Compound  Space group  System  Method  Remark  Electron effective mass [m_e]
BiLiO7P2  P2_1  -  DFT-r2SCAN  -  2.00
Hg3S2Se  Cc  -  HSE06 with spin–orbit coupling  -  0.03
C4H9NO4Se  Pc  -  rVV10  doubtful  2.89
SrGa2Si2O8  Pnma  carriers: electrons  HSE06 with spin-orbit coupling where it matters, over all directions  -  0.47
ordered Hf0.5Zr0.5Mo2O8  C2  -  DFT-r2SCAN  -  1.63
Br3Cs2CuFr2  Cmmm  -  DFT-PBEsol  -  0.52
Pt2Se6Sn  P-31m  nanosheet, layer count 2  r2SCAN+D3(BJ)  -  1.00
ordered Cd0.25Mg0.75Se0.25Te0.75  Amm2  -  mBEEF  -  0.20
NaHgPS4  I-4  -  r2SCAN+rVV10  -  0.51
CaCdBr4  C2/m  -  r2SCAN+rVV10  -  0.38
Ba2MnO8P2  C2/m  -0.8% biaxial strain parallel to (001)  DFT-HSE06  -  0.87
AuBiCsNa  Ama2  -  GAM  doubtful: the gap is so narrow that the bands may be inverted  0.18
ordered SnS0.2Se1.8  P3m1  -  DFT-r2SCAN  -  0.35
YTaO4  C2/m  -  DFT-r2SCAN  -  1.09
cubic antiperovskite Ca3GeO  Pm-3m  -  DFT-r2SCAN  -  0.12
Bi2S6Tl2U  C2/m  -  r2SCAN+rVV10  -  6.50
Al3BiP2  P-4m2  -  DFT-r2SCAN  -  0.41
BiLuO3  R-3  -  DFT-r2SCAN  -  0.75
CsRbCdPb  P21/m  -  DFT-r2SCAN  -  0.61
CdNaP  P6_3/mmc  -  r2SCAN+rVV10+SOC  -  0.08
B3ClO9Sr5  C222_1  -  DFT-r2SCAN  -  0.59
Sn(SO4)2·2H2O  P2_1/c  -  r2SCAN+rVV10  -  0.86
BeP2Sn  P-4m2  -  HSE06 with spin-orbit coupling where it matters, over all directions  -  0.28
I3K2Tl  Immm  -  r2SCAN+rVV10  -  0.49
AsBGaN  P-6m2  -  MS-PBEl  doubtful: the gap is so narrow that the bands may be inverted  0.09
Cs2Mn(SeO4)2·6H2O  P2_1/c  -  r2SCAN+U  -  0.60
Se3Ti  P2_1/m  -  r2SCAN+rVV10  -  0.48
HfO6SnZn2  R3  -  DFT-PBEsol  -  0.29
F6MnSr  R-3m  -  DFT-PBEsol  -  4.60
Mg2PbGeN4  Pmn21  -  DFT-PBEsol  -  0.13
Bi2Ca2O8PSb  Cm  -  DFT-PBEsol  -  0.81
C6H2Br2N2O  P2_12_12_1  -  rVV10  -  4.10